MgCdSnSe4 (space group Pnma); DFT (r2SCAN); volume of the unit cell (28 atoms): 739.2 Å³
CaCl2-type calcium bromide; DFT (PBE); conventional cell volume (Z = 2): 205.0 Å³; volume per atom: 34.17 Å³